Simulation summary

With r²SCAN with spin–orbit coupling, we obtain for hole-type charge carriers in triclinic palladium hexafluoroantimonate (PdSb2F12) (P-1, #2) (remark: The undoped crystal's own electrons and holes change the coefficient by 10 μV/K or more up to 10¹⁹ per cm³ at 600 K and up to 10²⁰ at 900 K, and the second set's often at heavier doping and lower temperature too. Those values, of which some even have their sign reversed, hang on the gap, and on giving electrons and holes the same relaxation time. r2SCAN usually makes a gap too narrow. HSE06 gives these bands a gap of 2.87 eV; The holes are so heavy that they may hop rather than move in bands, which the calculation assumes) a highest power factor over relaxation time (300 K) of 4.1 ×10¹⁰ W/(m K² s), a highest power factor over relaxation time (600 K) of 2.6 ×10¹⁰ W/(m K² s) and a highest power factor over relaxation time (900 K) of 1.8 ×10¹⁰ W/(m K² s).
Calculations on hole-type charge carriers in monoclinic ZrSrSiO5 (C2/c, #15) with HSE06 with spin–orbit coupling yield a highest power factor over relaxation time (300 K) of 31 ×10¹⁰ W/(m K² s), a highest power factor over relaxation time (600 K) of 40 ×10¹⁰ W/(m K² s) and a highest power factor over relaxation time (900 K) of 41 ×10¹⁰ W/(m K² s).
With HSE06 with spin–orbit coupling, we obtain for holes in Ba3HfTi2O9 (P-3m1) a highest power factor over relaxation time (300 K) of 37 ×10¹⁰ W/(m K² s), a highest power factor over relaxation time (600 K) of 62 ×10¹⁰ W/(m K² s) and a highest power factor over relaxation time (900 K) of 76 ×10¹⁰ W/(m K² s).
Calculations on hole-type charge carriers in monoclinic Ga2Se5 (C2/m, #12) with HSE06 with spin–orbit coupling yield a highest power factor over relaxation time (300 K) of 14 ×10¹⁰ W/(m K² s), a highest power factor over relaxation time (600 K) of 36 ×10¹⁰ W/(m K² s) and a highest power factor over relaxation time (900 K) of 51 ×10¹⁰ W/(m K² s).
Calculations on CB electrons in orthorhombic InNaK2As2 (Ibam, #72) with r²SCAN with spin–orbit coupling yield a highest power factor over relaxation time (300 K) of 8.8 ×10¹⁰ W/(m K² s), a highest power factor over relaxation time (600 K) of 30 ×10¹⁰ W/(m K² s) and a highest power factor over relaxation time (900 K) of 49 ×10¹⁰ W/(m K² s).
With r²SCAN with spin–orbit coupling, we obtain for hole-type charge carriers in triclinic MgGe2O5 (P-1, #2) a highest power factor over relaxation time (300 K) of 9.9 ×10¹⁰ W/(m K² s), a highest power factor over relaxation time (600 K) of 14 ×10¹⁰ W/(m K² s) and a highest power factor over relaxation time (900 K) of 16 ×10¹⁰ W/(m K² s).
Calculations on electrons in Y3InC (Pm-3m) with r²SCAN with spin–orbit coupling (remark: The undoped crystal's own electrons and holes change the coefficient by 10 μV/K or more up to 10²⁰ per cm³ at 300 K, up to 10²⁰ at 600 K and up to 10²¹ at 900 K, and the second set's often at heavier doping and lower temperature too. Those values hang on the overlap, and on giving electrons and holes the same relaxation time. r2SCAN can close a real gap. HSE06 gives these bands no gap) yield a highest power factor over relaxation time (300 K) of 4.5 ×10¹⁰ W/(m K² s), a highest power factor over relaxation time (600 K) of 16 ×10¹⁰ W/(m K² s) and a highest power factor over relaxation time (900 K) of 29 ×10¹⁰ W/(m K² s).
With HSE06 with spin–orbit coupling, we obtain for CB electrons in tetragonal ZrPbO4 (I41md, #109) a highest power factor over relaxation time (300 K) of 2.3 ×10¹⁰ W/(m K² s), a highest power factor over relaxation time (600 K) of 6.2 ×10¹⁰ W/(m K² s) and a highest power factor over relaxation time (900 K) of 11 ×10¹⁰ W/(m K² s).
With HSE06 with spin–orbit coupling, we obtain for electrons in LaAlTeO6 (P-31c) a highest power factor over relaxation time (300 K) of 3.3 ×10¹⁰ W/(m K² s), a highest power factor over relaxation time (600 K) of 9.4 ×10¹⁰ W/(m K² s) and a highest power factor over relaxation time (900 K) of 16 ×10¹⁰ W/(m K² s).
With r²SCAN with spin–orbit coupling, we obtain for electrons in half-Heusler TiNiSn (F-43m) (remark: The undoped crystal's own electrons and holes change the coefficient by 10 μV/K or more up to 10¹⁹ per cm³ at 600 K and up to 10²⁰ at 900 K, and the second set's often at heavier doping and lower temperature too. Those values hang on the gap, and on giving electrons and holes the same relaxation time. HSE06 gives these bands a gap of 0.60 eV) a highest power factor over relaxation time (300 K) of 15 ×10¹⁰ W/(m K² s), a highest power factor over relaxation time (600 K) of 39 ×10¹⁰ W/(m K² s) and a highest power factor over relaxation time (900 K) of 65 ×10¹⁰ W/(m K² s).
Calculations on hole-type charge carriers in triclinic BaSi7P10 (P1, #1) with r²SCAN with spin–orbit coupling (remark: The undoped crystal's own electrons and holes change the coefficient by 10 μV/K or more up to 10¹⁸ per cm³ at 900 K, and the second set's often at heavier doping and lower temperature too. Those values hang on the gap, and on giving electrons and holes the same relaxation time. r2SCAN usually makes a gap too narrow. HSE06 gives these bands a gap of 1.38 eV) yield a highest power factor over relaxation time (300 K) of 9.4 ×10¹⁰ W/(m K² s), a highest power factor over relaxation time (600 K) of 14 ×10¹⁰ W/(m K² s) and a highest power factor over relaxation time (900 K) of 15 ×10¹⁰ W/(m K² s).
Calculations on hole-type charge carriers in monoclinic niobium(IV) oxide (NbO2) (P21/c, #14) with HSE06 with spin–orbit coupling yield a highest power factor over relaxation time (300 K) of 8.9 ×10¹⁰ W/(m K² s), a highest power factor over relaxation time (600 K) of 23 ×10¹⁰ W/(m K² s) and a highest power factor over relaxation time (900 K) of 31 ×10¹⁰ W/(m K² s).
With HSE06 with spin–orbit coupling, we obtain for hole-type charge carriers in monoclinic GaNa5Ge2 (P21/m, #11) a highest power factor over relaxation time (with a coefficient of at least 100 microvolt per K, 300 K) of 10 ×10¹⁰ W/(m K² s).
With r²SCAN with spin–orbit coupling, we obtain for hole-type charge carriers in cubic terbium monoarsenide (TbAs) (Fm-3m, #225) (remark: The undoped crystal's own electrons and holes change the coefficient by 10 μV/K or more up to 10²⁰ per cm³ at 300 K, up to 10²¹ at 600 K and up to 10²¹ at 900 K, and the second set's often at heavier doping and lower temperature too. Those values, of which some even have their sign reversed, hang on the overlap, and on giving electrons and holes the same relaxation time. r2SCAN can close a real gap. In the DFT code and without spin-orbit coupling, HSE06 gives these bands no gap) a highest power factor over relaxation time (300 K) of 1.0 ×10¹⁰ W/(m K² s), a highest power factor over relaxation time (600 K) of 4.0 ×10¹⁰ W/(m K² s) and a highest power factor over relaxation time (900 K) of 8.3 ×10¹⁰ W/(m K² s).
Calculations on electrons in Hf2ZrSe6 (C2/m) with r²SCAN with spin–orbit coupling (remark: The undoped crystal's own electrons and holes change the coefficient by 10 μV/K or more up to 10¹⁸ per cm³ at 600 K and up to 10¹⁹ at 900 K, and the second set's often at heavier doping and lower temperature too. Those values hang on the gap, and on giving electrons and holes the same relaxation time. r2SCAN usually makes a gap too narrow. HSE06 gives these bands a gap of 0.77 eV) yield a highest power factor over relaxation time (300 K) of 16 ×10¹⁰ W/(m K² s), a highest power factor over relaxation time (600 K) of 41 ×10¹⁰ W/(m K² s) and a highest power factor over relaxation time (900 K) of 65 ×10¹⁰ W/(m K² s).
Calculations on CB electrons in tetradymite-type Bi2Te2Se with r²SCAN with spin–orbit coupling (remark: The undoped crystal's own electrons and holes change the coefficient by 10 μV/K or more up to 10¹⁸ per cm³ at 300 K, up to 10¹⁹ at 600 K and up to 10²⁰ at 900 K, and the second set's often at heavier doping and lower temperature too. Those values hang on the gap, and on giving electrons and holes the same relaxation time. r2SCAN usually makes a gap too narrow. HSE06 gives these bands a gap of 0.27 eV) yield a highest power factor over relaxation time (300 K) of 5.0 ×10¹⁰ W/(m K² s), a highest power factor over relaxation time (600 K) of 15 ×10¹⁰ W/(m K² s) and a highest power factor over relaxation time (900 K) of 30 ×10¹⁰ W/(m K² s).
Calculations on CB electrons in rhombohedral MgBiO3 (R3, #146) with HSE06 with spin–orbit coupling yield a highest power factor over relaxation time (300 K) of 4.3 ×10¹⁰ W/(m K² s), a highest power factor over relaxation time (600 K) of 11 ×10¹⁰ W/(m K² s) and a highest power factor over relaxation time (900 K) of 19 ×10¹⁰ W/(m K² s).
With HSE06 with spin–orbit coupling, we obtain for hole-type charge carriers in triclinic TiZrCa2Si2O10 (P-1, #2) a highest power factor over relaxation time (300 K) of 11 ×10¹⁰ W/(m K² s), a highest power factor over relaxation time (600 K) of 23 ×10¹⁰ W/(m K² s) and a highest power factor over relaxation time (900 K) of 28 ×10¹⁰ W/(m K² s).
With HSE06 with spin–orbit coupling, we obtain for CB electrons in tetragonal Be2TeSe (I-42d, #122) a highest power factor over relaxation time (300 K) of 9.1 ×10¹⁰ W/(m K² s), a highest power factor over relaxation time (600 K) of 25 ×10¹⁰ W/(m K² s) and a highest power factor over relaxation time (900 K) of 45 ×10¹⁰ W/(m K² s).
Calculations on electrons in K2NaInP2 (Ibam) with r²SCAN with spin–orbit coupling yield a highest power factor over relaxation time (with a coefficient of at least 100 microvolt per K, 300 K) of 1.8 ×10¹⁰ W/(m K² s).
With HSE06 with spin–orbit coupling, we obtain for CB electrons in trigonal diantimony tritelluride (Sb2Te3) (P-3m1, #164) a highest power factor over relaxation time (300 K) of 15 ×10¹⁰ W/(m K² s) and a highest power factor over relaxation time (600 K) of 52 ×10¹⁰ W/(m K² s).
Calculations on hole-type charge carriers in hexagonal CaBaAs2 (P-6m2, #187) with r²SCAN with spin–orbit coupling (remark: The undoped crystal's own electrons and holes change the coefficient by 10 μV/K or more up to 10¹⁸ per cm³ at 300 K, up to 10¹⁹ at 600 K and up to 10²⁰ at 900 K, and the second set's often at heavier doping and lower temperature too. Those values, of which some even have their sign reversed, hang on the gap, and on giving electrons and holes the same relaxation time. r2SCAN usually makes a gap too narrow. HSE06 gives these bands a gap of 0.44 eV) yield a highest power factor over relaxation time (with a coefficient of at least 100 microvolt per K, 300 K) of 3.4 ×10¹⁰ W/(m K² s) and a highest power factor over relaxation time (with a coefficient of at least 100 microvolt per K, 600 K) of 14 ×10¹⁰ W/(m K² s).
With r²SCAN with spin–orbit coupling, we obtain for hole-type charge carriers in tetragonal AlZn2AgS4 (I-42m, #121) a highest power factor over relaxation time (300 K) of 27 ×10¹⁰ W/(m K² s), a highest power factor over relaxation time (600 K) of 41 ×10¹⁰ W/(m K² s) and a highest power factor over relaxation time (900 K) of 48 ×10¹⁰ W/(m K² s).
Calculations on CB electrons in rhombohedral NbTaLi2O6 (R3, #146) with HSE06 with spin–orbit coupling yield a highest power factor over relaxation time (300 K) of 33 ×10¹⁰ W/(m K² s), a highest power factor over relaxation time (600 K) of 66 ×10¹⁰ W/(m K² s) and a highest power factor over relaxation time (900 K) of 78 ×10¹⁰ W/(m K² s).